{"compound": "triclinic Mn3Sb4(N2H4)2(OH)2S8", "space_group": "P-1, triclinic", "method": "r2SCAN+rVV10 shifted to the HSE06 gap", "long-wavelength refractive index": 2.49, "optical permittivity ε_opt": 6.19, "optical constant n at 589 nm": 2.69, "long-wavelength refractive-index anisotropy": 0.249, "Δn at 589 nm": 0.337, "direct-transition absorption onset at α = 1 × 10⁴ cm⁻¹ [eV]": 2.52}
{"compound": "orthorhombic Cs2MnTe2", "space_group": "Ibam, orthorhombic", "method": "r2SCAN+rVV10 shifted to the HSE06 gap", "long-wavelength refractive index": 2.13, "optical permittivity ε_opt": 4.52, "optical constant n at 589 nm": 2.26, "long-wavelength refractive-index anisotropy": 0.119, "Δn at 589 nm": 0.164, "V-number": 10}
{"compound": "monoclinic NaAc2TaO6", "space_group": "P2_1/c, monoclinic", "method": "r2SCAN shifted to the HSE06 gap", "long-wavelength refractive index": 1.98, "optical permittivity ε_opt": 3.94, "optical constant n at 589 nm": 2.02, "long-wavelength refractive-index anisotropy": 0.024, "Δn at 589 nm": 0.026, "V-number": 42}
{"compound": "orthorhombic Rb2LiSrCl5", "space_group": "Cmc2_1, orthorhombic", "method": "r2SCAN+rVV10 shifted to the HSE06 gap", "long-wavelength refractive index": 1.61, "optical permittivity ε_opt": 2.59, "optical constant n at 589 nm": 1.63, "long-wavelength refractive-index anisotropy": 0.014, "Δn at 589 nm": 0.014, "V-number": 50}
{"compound": "2H-SnS2", "method": "r2SCAN+rVV10 shifted to the HSE06 gap", "long-wavelength refractive index": 2.64, "optical permittivity ε_opt": 6.98, "optical constant n at 589 nm": 2.84, "long-wavelength refractive-index anisotropy": 0.122, "Δn at 589 nm": 0.105, "direct-transition absorption onset at α = 1 × 10⁴ cm⁻¹ [eV]": 2.77, "lab value": "refractive index = 2.72 (CdI2 type, single crystal, at 2100 nm, in the basal plane, 300 K, reflectivity), electronic permittivity = 7.6 (in the basal plane, infrared reflectivity), size of the birefringence = 0.69 (CdI2 type, single crystal, at 690 nm)"}
{"compound": "triclinic C12H9ClN2O2Ru", "space_group": "P-1, triclinic", "method": "r2SCAN+rVV10 shifted to the HSE06 gap", "long-wavelength refractive index": 1.91, "optical permittivity ε_opt": 3.64, "optical constant n at 589 nm": 1.98, "long-wavelength refractive-index anisotropy": 0.456, "Δn at 589 nm": 0.531, "V-number": 16}
{"compound": "tetragonal Cd2SiTe4", "space_group": "I-42m, tetragonal", "method": "r2SCAN+rVV10 shifted to the HSE06 gap", "long-wavelength refractive index": 2.73, "optical permittivity ε_opt": 7.45, "optical constant n at 589 nm": 3.06, "long-wavelength refractive-index anisotropy": 0.069, "Δn at 589 nm": 0.055, "direct-transition absorption onset at α = 1 × 10⁴ cm⁻¹ [eV]": 2.53}
{"compound": "tetragonal TlAcNb2O7", "space_group": "P4/mmm, tetragonal", "method": "r2SCAN shifted to the HSE06 gap", "long-wavelength refractive index": 2.12, "optical permittivity ε_opt": 4.50, "optical constant n at 589 nm": 2.18, "long-wavelength refractive-index anisotropy": 0.049, "Δn at 589 nm": 0.046, "V-number": 28}